## monoclinic PtPdNi2Si4 (No. 6)
PET-OMat-S (machine-learned potential) results
volume of the conventional unit cell (Z = 1): 109.9 Å³